DFT results

formula, space group, case, theory, mean atomic volume [A^3/atom]
La3Cu2Sn4, C2/m, -1% biaxial strain in the (100) plane, r2SCAN meta-GGA, 26
anti-B-sesquioxide-type trimagnesium dinitride, C2/m, -, HSE06 hybrid DFT, 11